Computed values

Formula  Symmetry  Theory  n(Sc 3d) per atom summed over filled states  Occupied Sc 3d band center relative to the valence band maximum [eV]  n(Po 6p) per atom summed over filled states  Occupied Po 6p band center relative to the valence band maximum [eV]  n(At 6p) per atom summed over filled states  Occupied At 6p band center relative to the valence band maximum [eV]
orthorhombic ScPoAt  No. 59  r2SCAN+rVV10  1.7  -2.40  4.6  -2.41  5.3  -2.68